Computed values

SrHgBiSb (space group I4/mmm, No. 139) by r²SCAN with spin-orbit coupling => electronic band gap (r2SCAN meta-GGA, SOC included) 0.00 eV, r2SCAN topological gap 0.00 eV
RaPbSn (space group P-3m1) by r²SCAN with spin-orbit coupling => electronic band gap (r2SCAN meta-GGA, SOC included) 0.09 eV